Simulation summary

formula & symmetry & case & functional & V/N [Å^3/atom] \\
\hline
rhombohedral Sr2Ni2Cu15 & R-3m, #166 & - & r²SCAN & 13.9 \\
monoclinic Mg2CdO3 & Cc, #9 & - & r²SCAN & 13.1 \\
Ti10NbW2MoN14 & P1 & - & r²SCAN & 9.7 \\
rhombohedral In2B2Al3Sb7 & R3m, #160 & - & r²SCAN & 27.8 \\
tetragonal Ti3Mo2Cu & P4/mmm, #123 & - & EAM (force field) & 16.0 \\
monoclinic LaNiInRuO6 & Pc, #7 & - & r²SCAN+U & 11.7 \\
MnVSe3 & P21/m & +1.5% biaxial strain in the (001) plane & rVV10 & 20.6 \\
tetragonal K2MnCl2F2 & I4/mmm, #139 & - & r²SCAN+U & 20.6 \\
orthorhombic RuSbAs & Pmn21, #31 & - & r²SCAN & 19.1 \\
Hg2SnSiP4 & I-4 & - & r²SCAN+SOC & 23.1 \\
rhombohedral RaNi3V2O8(OH)2 & R-3m, #166 & - & r²SCAN+U & 11.8 \\
ε-iron monosilicide & - & - & BLYP & 11.6 \\
monoclinic SrTiV2O8 & C2/m, #12 & - & GGA-PBEsol & 14.3 \\
full-Heusler ZrCo2Ga & - & - & GGA-PBEsol & 13.3 \\
cubic LiCo4GaO8 & P213, #198 & - & r²SCAN+U & 9.2 \\
LaBi3 & Pm-3m & - & r²SCAN+rVV10 & 30.8 \\